We ran DD-r2SCANH on ScSCl (Pmmn) and found that its DD-r²SCANH direct–fundamental gap difference Eg,dir − Eg is 0.06 eV.

We ran DD-r2SCANH with spin-orbit coupling on ordered Mg0.25Zn0.75Se (I-42m) and found that its DD-r²SCANH direct–fundamental gap difference Eg,dir − Eg is 0.00 eV.

When tribarium diarsenate (Ba3(AsO4)2) (R-3m) is calculated with DD-r2SCANH with spin-orbit coupling, the DD-r²SCANH direct–fundamental gap difference Eg,dir − Eg is 0.21 eV.

When Cu2AuTaTe4 (Pma2) is calculated with DD-r2SCANH with spin-orbit coupling, the DD-r²SCANH direct–fundamental gap difference Eg,dir − Eg is 0.17 eV.